DFT results

Formula, Space group, Functional, Result
Y7SbS5, No. 63, DFT-r2SCAN, Y 4d partial density of states at the Fermi level per eV per Y atom 0.89; Sb 5s partial density of states at the Fermi level per eV per Sb atom 0.011; Sb 5p partial density of states at the Fermi level per eV per Sb atom 0.080; S 3p partial density of states at the Fermi level per eV per S atom 0.075
Mn3Fe2, P4132, DFT-r2SCAN, Mn 3d partial density of states at the Fermi level per eV per Mn atom 0.57; Fe 3d partial density of states at the Fermi level per eV per Fe atom 0.82
Y4CI5, No. 12, r²SCAN+rVV10, Y 4d partial density of states at the Fermi level per eV per Y atom 0.94; C 2p partial density of states at the Fermi level per eV per C atom 0.094; I 5p partial density of states at the Fermi level per eV per I atom 0.075
CrSbSe4, No. 12, r²SCAN+rVV10, Cr 3d partial density of states at the Fermi level per eV per Cr atom 0.11; Sb 5s partial density of states at the Fermi level per eV per Sb atom 0.041; Sb 5p partial density of states at the Fermi level per eV per Sb atom 0.020; Se 4p partial density of states at the Fermi level per eV per Se atom 0.23